First-principles data

Compound & Space group & System & Method & Result \\
\hline
intermetallic Ca$_2$NiRuSn$_4$ & Amm2 & - & r2SCAN & mean atomic volume 21.8 Å³/atom \\
Y$_2$SiSe & R-3m & (11-20)-oriented surface, film 10.1 angstroms in thickness & PBEsol & surface energy γ 1.39 J m-2 \\